LaSe (100) (Fm-3m)/HfO2 (111) (Fm-3m) interface by r²SCAN+rVV10 (remark: this method failed a lab check: work of separation) → work of separation 0.675 J/m²
TeO2 (101) (P41212)/HgCdTe2 (001) (P-4m2) [zincblende (100)] interface by r²SCAN+rVV10 → work of separation 0.36 J/m², shortest distance across 2.48 Å
Tm (10-11) (P63/mmc)/AlInN2 (010) (Pmc21) [wurtzite (10-10)] interface by r²SCAN+rVV10 (remark: this method failed a lab check: work of separation) → work of separation 3.21 J/m²
Fm-3m AgBr(100) on R-3m Ba3As2O8(0001) by r²SCAN+rVV10 → work of separation 0.55 J/m², shortest distance across 2.26 Å, interface dipole 2.19 eV
Ag (111) (Fm-3m)/NaTmS2 (0001) (R-3m) interface by r²SCAN+rVV10 (remark: this method failed a lab check: work of separation) → work of separation 0.424 J/m²
Pt2Ge (10-10) (P-62m)/MoP2 (021) (Cmc21) interface by r²SCAN+rVV10 → work of separation 2.99 J/m², shortest distance across 2.29 Å, contact potential 0.31 eV
LaNi2 (100) (Fd-3m)/Pt6Si5 (001) (P21/m) interface by r²SCAN+rVV10 → work of separation 3.64 J/m², shortest distance across 2.17 Å, contact potential -1.70 eV
YZn (110) (Pm-3m)/AlInAs2 (100) (P-4m2) [zincblende (110)] interface by r²SCAN+rVV10 (remark: this method failed a lab check: work of separation) → work of separation 1.78 J/m²
HfZrO4 (001) (P-1) [baddeleyite (001)]/AlPO4 (10-10) (P3121) interface by r²SCAN+rVV10 → work of separation 1.23 J/m², shortest distance across 1.71 Å, interface dipole 0.87 eV
Mo2GaC (0001) (P63/mmc)/Cu (111) (Fm-3m) interface by r²SCAN+rVV10 → work of separation 4.36 J/m², shortest distance across 2.47 Å, contact potential -0.163 eV
R-3m KErTe2(10-14) on Pnnm OsSb2(110) by r²SCAN+rVV10 → work of separation 0.53 J/m², shortest distance across 2.93 Å, interface dipole -0.51 eV
MoO2 (010) (P21/c)/Fe4N (111) (Pm-3m) interface by r²SCAN+rVV10 → work of separation 3.19 J/m², shortest distance across 1.92 Å, contact potential 1.47 eV
Co3O4 (110) (Fd-3m)/Bi2Al4O9 (100) (Pbam) interface by r²SCAN+rVV10 → work of separation 1.13 J/m², shortest distance across 1.87 Å, interface dipole 0.763 eV
Au(111) on Ta2C(01−12) (anti-CdI2 structure) by r²SCAN+rVV10 → work of separation 3.46 J/m², work of adhesion (at most twice the metal's surface energy) 2.45 J/m², contact angle 0 degrees, spacing 1.84 Å
Rh (110) (Fm-3m)/Si3N4 (10-10) (P31c) interface by r²SCAN+rVV10 (remark: this method failed a lab check: work of separation) → work of separation 3.06 J/m²
SrAu2O4 (112) (I41/a)/BN (0001) (P63/mmc) interface, lattice match 2 by r²SCAN+rVV10 → work of separation 0.331 J/m², shortest distance across 1.58 Å, interface dipole 0.410 eV
Cu3Au (111) (Pm-3m)/BeAl2O4 (100) (Pnma) interface by r²SCAN+rVV10 (remark: this method failed a lab check: work of separation) → work of separation 1.60 J/m²
Nb2O5 (001) (C2/c)/MoTe2 (0001) (P63/mmc) interface by r²SCAN+rVV10 → work of separation 0.254 J/m², shortest distance across 3.14 Å, interface dipole 0.188 eV
MoS2 (0001) (R3m)/BaTiO3 (100) (P4mm) interface by r²SCAN+rVV10 → work of separation 0.53 J/m², shortest distance across 2.83 Å, interface dipole -0.28 eV
NiSb (10-10) (P63/mmc)/Hf3Te2 (001) (I4/mmm) interface by r²SCAN+rVV10 → work of separation 0.363 J/m², shortest distance across 3.50 Å, contact potential 0.611 eV
Fm-3m LaSb(100) on Im-3m Nb(100) by r²SCAN+rVV10 → work of separation 2.45 J/m², shortest distance across 3.01 Å, contact potential 0.284 eV
AlInP2 (112) (P-4m2) [zincblende (110)]/CaNb2O6 (100) (Pbcn) interface by r²SCAN+rVV10 → work of separation 0.736 J/m², shortest distance across 1.81 Å, interface dipole 3.27 eV
P63/mmc Co(0001) on P4/nmm PbBrF(001) by r²SCAN+rVV10 (remark: this method failed a lab check: work of separation) → work of separation 0.604 J/m²
Cu2O (110) (Pn-3m)/La2Hf2O7 (110) (Fd-3m) interface by r²SCAN+rVV10 → work of separation 1.33 J/m², shortest distance across 1.80 Å, interface dipole 1.45 eV